Simulation summary

Formula  Space group  Method  Result
Au₄Ba₅Sr₂  C2/m  r2SCAN  unit cell volume 873.6 Å³; number of formula units Z 2
Hf₆Sn₂Zn  P-62m  r2SCAN  unit cell volume (9 atoms) 191.0 Å³
H₂Ni₃Pd₄  I-4m2  r2SCAN  unit cell volume (Z = 2) 199.3 Å³
CdCl₆KSb  P312  r2SCAN  unit cell volume 278.6 Å³; number of formula units Z 1
Ta3V8Sn  P3m1  r2SCAN  unit cell volume (Z = 1) 180.8 Å³
AuGaSiO5  Pnma  r2SCAN  unit cell volume (32 atoms) 369.3 Å³
CoNi₂Sb₈  P-1  r2SCAN  unit cell volume 245.6 Å³; number of atoms in the cell 11
ordered MgPbS₀.₅Se₁.₅  P3m1  PBEsol  unit cell volume 246.7 Å³; number of atoms in the cell 8
CuO₆Y₃  Ia-3  r2SCAN  unit cell volume (Z = 8) 1096 Å³
N₆Ta₃TiV₂  P-6  PBEsol  unit cell volume (Z = 1) 123.2 Å³
ordered Cs₀.₅K₀.₅ZnP  P-3m1  PET-OMat-S (machine-learned potential)  unit cell volume 162.4 Å³; number of atoms in the cell 6
IrK₂O₂  I4/mmm  r2SCAN  unit cell volume 200.8 Å³; number of formula units Z 2; volume per atom 20.08 Å³